DFT results

* vanadium zinc nitride V₃ZnN (space group No. 63): r2SCAN unit-cell volume 235.0 Å³, number of formula units Z 4
* titanium platinum palladium silicide Ti₂PtPdSi₂ (space group No. 31): r2SCAN cell volume (12 atoms) 176.9 Å³
* NaLiNb2O6 (space group R3): SevenNet-0 (machine-learned potential) cell volume (hexagonal axes) 360.0 Å³, number of formula units Z 3
* titanium diselenide (space group No. 14): PBEsol unit-cell volume (12 atoms) 241.8 Å³
* Y₃SeS₂ (space group No. 164): r2SCAN unit cell volume 132.1 Å³, number of atoms in the cell 6
* ZnSiO3 (space group R32): r²SCAN+rVV10 unit-cell volume (hexagonal axes, 30 atoms) 263.5 Å³
* La-Ir-Sn compound La₆Ir₃Sn (space group No. 11): r2SCAN cell volume 611.2 Å³, number of atoms in the cell 20
* LiSn(CO₃)(PO₄) (space group No. 11): r2SCAN unit cell volume 277.2 Å³, number of atoms in the cell 22
* manganese chromium silicide Mn₂CrSi (space group No. 225): PBE cell volume V (16 atoms) 175.0 Å³
* AgAl₂AsSe₂ (space group No. 119): r2SCAN conventional cell volume 289.1 Å³, number of atoms in the cell 12
* Ge₂O₃H₂ (space group No. 148): r²SCAN+D3(BJ) cell volume (hexagonal axes, Z = 12) 1087 Å³
* tungsten molybdenum oxide WMoO₆ (space group No. 11): PBE cell volume 231.3 Å³, number of formula units Z 2
* B₂Al₄AsPSb₄ (space group No. 156): PET-OMAD-S+D3(BJ) (machine-learned potential) volume of the conventional unit cell (Z = 1) 264.5 Å³
* zirconium cadmium aluminum carbide Zr₄CdAlC₂ (space group No. 187): PBE unit cell volume (8 atoms) 143.5 Å³
* titanium tungsten nitride TiW₅N₆ (space group No. 12): PBEsol unit cell volume 248.6 Å³, number of atoms in the cell 24, volume per atom 10.36 Å³
* Mg-Y-Ni compound MgYNi₂ (space group No. 194): MACE-MPA-0 (machine-learned potential) cell volume V 139.5 Å³, number of atoms in the cell 8